DFT results

Within DFT (r2SCAN), Ca2GeO4 (Pnma) is found to have a √⟨u²⟩ per Cartesian component for Ca at 0 K of 0.047 Å, a √⟨u²⟩ per Cartesian component for Ge at 0 K of 0.036 Å and a √⟨u²⟩ per Cartesian component for O at 0 K of 0.057 Å.

Within DFT (PBEsol), SnCd$_4$S$_2$Te$_3$ (R3m) is found to have a formation energy per atom of -0.34 eV/atom.

C$_{13}$H$_{14}$AgClN$_2$O$_4$S$_2$ (P$\bar{1}$) was studied in r2SCAN+rVV10 shifted to the HSE06 gap, where its long-wavelength refractive index equals 1.82, its optical permittivity ε$_{opt}$ equals 3.31, its refractive index at a wavelength of 589 nm equals 1.87, its long-wavelength birefringence equals 0.328, its optical birefringence at 589 nm equals 0.371 and its Abbe's number equals 21.

Within r2SCAN+rVV10 with HSE06 band edges, Ni on In's site in zinc-blende InP (F-43m) (in the growth that favours it most) is found to have a formation energy for E$_F$ in the middle of the band gap of 1.89 eV.

La$_3$Pd$_7$Ge$_2$ (I4/mmm) was studied in DFT (r2SCAN), where its ⟨V$_{Bader}$⟩(La) equals 20.6 Å³, its ⟨V$_{Bader}$⟩(Pd) equals 21.0 Å³ and its ⟨V$_{Bader}$⟩(Ge) equals 16.8 Å³.

IrPtCuAl (Pmmm) was studied in optB88-vdW, where its lowest ω$_{opt}$(Γ) (< 0 if imaginary) equals 70.17 cm^-1.

Within BEEF-vdW, MgLaZn (P$\bar{6}$2m) is found to have a cell volume per atom of 25.8 Å³ per atom.

YScO$_3$ (R$\bar{3}$) was studied in DFT (r2SCAN) (remark: without LO-TO splitting), where its maximum zone-center phonon frequency (no LO-TO splitting) equals 620 cm^-1.

Te$_{In}$ in O-In-Ga-Zn glass (14.3 at.% In, 14.3 at.% Ga and 14.3 at.% Zn, balance O) (arithmetic mean over sites) was studied in hybrid DFT (HSE06) (remark: this method failed its lab check; a learned potential made the glass; often metastable), where its donor level (+/0) above E$_v$ equals 3.47 eV and its donor level (+/0) below E$_c$ equals -0.76 eV.

Within DFT (r2SCAN), InGeO$_3$ (P$\bar{3}$1m) is found to have a Frohlich constant for electrons of 1.10, an electron-polaron binding energy E$_b$ of 73 meV, an e⁻ polaron eff. mass of 0.31 m_e, a hole Fröhlich parameter α$_h$ of 2.11, a hole polaron binding energy of 142 meV and a polaronic hole mass of 1.4 m_e.

Within hybrid DFT (HSE06), CaFeSiO$_4$·H$_2$O (Cc) is found to have a calculated E$_{gap}$ of 3.35 eV.

Within DFT (r2SCAN), SrAg$_2$Si$_2$ (P4/nmm) is found to have an intraband plasma frequency of 5.29 eV, a Fermi-surface rms average of v$_F$ of 7.70 ×10⁵ m/s, an electrical resistivity times electron MFP of 14.0 ×10⁻¹⁶ Ω m², a lowest free-carrier plasma energy of 4.43 eV, a ħω_p (max) of 5.67 eV and a best-axis ρλ of 12.2 ×10⁻¹⁶ Ω m².

CB electrons in Ag$_2$HgSnS$_4$ (I$\bar{4}$2m) was studied in r2SCAN+SOC (remark: The undoped crystal's own electrons and holes change the coefficient by 10 μV/K or more up to 10¹⁸ per cm³ at 600 K and up to 10¹⁹ at 900 K, and the second set's often at heavier doping and lower temperature too. Those values hang on the gap, and on giving electrons and holes the same relaxation time. r2SCAN usually makes a gap too narrow. HSE06 gives these bands a gap of 0.96 eV), where its thermopower at 900 K for a doping level of 1e+18 cm⁻³ equals -131 uV/K, its thermopower at 900 K for a doping level of 1e+19 cm⁻³ equals -149 uV/K and its thermopower at 900 K for a doping level of 1e+20 cm⁻³ equals -75 uV/K.

K3ScV2O8 (P-3m1) was studied in DFT (r2SCAN), where its optical permittivity ε$_{opt}$ equals 3.36, its ε$_{ion}$ equals 9.14, its RI equals 1.83, its birefringence equals 0.029, its reflectance in the transparent region below the gap equals 0.086 and its electronic part of the polarisability (α$_{el}$) equals 22.4 Å³ per formula unit.

Within r2SCAN+U, Co$_2$O(PO$_4$) (I4$_1$/amd) is found to have a log-log slope of magnetic moment versus volume of 0.33 and a bulk modulus under hydrostatic loading of 160 GPa.

Within PET-OMAD-S (machine-learned potential), Ca4PbTe5 (I4/mmm) (+3.6% shear strain between [100] and [001]) is found to have a lowest ω$_{opt}$(Γ) (< 0 if imaginary) of 24.72 cm^-1.